compound	symmetry	theory	result
CuNiSe2O6	P21/c	r²SCAN+U	density 5.55 g/cm³; energy above competing phases 18 meV/atom
TaCsI6	P-31c	r²SCAN+rVV10	density 4.52 g/cm³; energy above competing phases 101 meV/atom; cohesive energy 3.01 eV/atom